Calculated properties

Compound	Symmetry	Case	Theory	Remark	Result
titanium carbide (Ti5C6)	Cmmm	in the Ti5B6 lattice	DFT-r2SCAN	-	mean distance to the nearest neighbour 1.992 Å; mean distance from the C site to its first shell of neighbours 2.096 Å
strontium gallium antimonide (Sr3GaSb3)	Cmce	-	r2SCAN+rVV10	-	calculated band gap 0.3 eV
Pd3Au2	P21/m	-	DFT-r2SCAN	-	formation energy -0.1 eV per atom
Ta6Te	C2/c	-	DFT-r2SCAN	-	density of states within about 0.4 eV of the Fermi level 0.611 states/eV per atom; shear modulus (Hill average) 47.96 GPa; Young's modulus (Hill average) 129.4 GPa; Poisson's ratio (Hill average) 0.349; longitudinal speed of sound in a polycrystal 3.757 km/s; transverse speed of sound in a polycrystal 1.810 km/s
iron vanadium fluoride (FeVF6)	R-3	-	r2SCAN+U shifted to the HSE06 gap	-	refractive index at long wavelengths 1.67; electronic permittivity 2.78; refractive index at 589 nm 1.78; birefringence at long wavelengths 0.019; birefringence at 589 nm 0.028; onset of direct absorption at 1 per μm 2.70 eV
V6CrGa intermetallic	I4/mmm	-	DFT-r2SCAN	-	formation energy -0.1 eV per atom
ZnAg2SiS4	Pc	-	ensemble Monte Carlo (on r2SCAN's valleys corrected by HSE06)	-	mean velocity of electrons over their first 50 nm at 100 kV/cm 2.12 10⁷ cm/s; drift velocity of electrons at 100 kV/cm 1.44 10⁷ cm/s
luzonite-type GaIn3As4	P-43m	electrons	r2SCAN with spin–orbit coupling	The undoped crystal's own electrons and holes change the coefficient by 10 μV/K or more up to 10¹⁸ per cm³ at 600 K and up to 10¹⁸ at 900 K, and the second set's often at heavier doping and lower temperature too. Those values hang on the gap, and on giving electrons and holes the same relaxation time. r2SCAN usually makes a gap too narrow. HSE06 gives these bands a gap of 0.48 eV	Seebeck coefficient at 900 K (doping 1e+18 per cm³) -111 μV/K; Seebeck coefficient at 900 K (doping 1e+19 per cm³) -101 μV/K
Co3Ag2Ni intermetallic	C2/m	-	DFT-PBEsol	-	net magnetic moment 0.9 μB per atom
aluminum rhodium selenide (AlRhSe3)	Pnma	-	DFT-HSE06	-	calculated band gap 2.1 eV
beryllium cadmium tin arsenide (BeCdSn2As4)	I-4	holes	HSE06 with spin–orbit coupling	-	Seebeck coefficient at 300 K (doping 1e+18 per cm³) 354 μV/K; Seebeck coefficient at 300 K (doping 1e+19 per cm³) 200 μV/K; Seebeck coefficient at 300 K (doping 1e+20 per cm³) 95 μV/K; Seebeck coefficient at 300 K (doping 1e+21 per cm³) 37 μV/K
GaAgMg2Te3Se	Cm	-	MN12-SX	-	calculated smallest direct gap 2.195 eV
potassium praseodymium sulfide (KPrS2)	R-3m	evaluated at temperature T = 300 K	r2SCAN+rVV10	-	lattice thermal conductivity (a) 5.3 W/(m K); lattice thermal conductivity (b) 5.3 W/(m K); lattice thermal conductivity (c) 2.5 W/(m K)
nickel germanide (NiGe)	P4/nmm	-	OFR2	-	density of states within about 0.2 eV of the Fermi level 0.312 states/eV per atom; mean Fermi velocity 5.794 10⁵ m/s
yttrium arsenide (Y5As3)	P6_3/mcm	-	DFT-r2SCAN	-	field gradient Vzz (As) 4.04 ×10²¹ V/m²; field gradient's asymmetry (As) 0.12; quadrupole coupling size (As) 30.4 MHz; highest NQR line (As) 15.2 MHz
CdRb2Cl2Br2	I4/mmm	-	PBE0	-	volume 34 Å³ per atom
K2PbCr2O8	R-3m	electrons	HSE06 with spin–orbit coupling	-	highest power factor over relaxation time (300 K) 8.2 ×10¹⁰ W/(m K² s); highest power factor over relaxation time (600 K) 15 ×10¹⁰ W/(m K² s); highest power factor over relaxation time (900 K) 22 ×10¹⁰ W/(m K² s)
Ir2TiIn	P4/mmm	-	DFT-r2SCAN	-	volume 16 Å³ per atom
rhombohedral AlLaO3	R-3c	biaxially strained by -3% in the (0001) plane	SG4	-	energy relative to the unstrained cell 28.97 meV/atom; mean in-plane stress, positive in tension -14.67 GPa
Mn5Sn7 intermetallic	I4mm	(110) face	DFT-r2SCAN	-	work function 4.5 eV
RePt5	Cmmm	-	DFT-HSE06	-	lowest optical phonon at the zone centre (negative if imaginary) 94.24 cm⁻¹
cobalt palladium telluride (CoPd2Te2)	Ibam	-	DFT-r2SCAN	-	states at Fermi level with spin-orbit coupling 0.39 per eV per atom
Ba6Te2Se3S	C2/m	-	r2SCAN with spin–orbit coupling	-	undoped conductivity over relaxation time (best conducting, 900 K) 8.1e-05 ×10¹⁸ per Ω m s; undoped conductivity over relaxation time (second, 900 K) 7.2e-05 ×10¹⁸ per Ω m s; undoped conductivity over relaxation time (third, 900 K) 6e-05 ×10¹⁸ per Ω m s
radium manganese bromide (Ra2MnBr6)	P2_1/c	-	r2SCAN+U+rVV10	-	mean spins with what they induce (Mn) 5 μB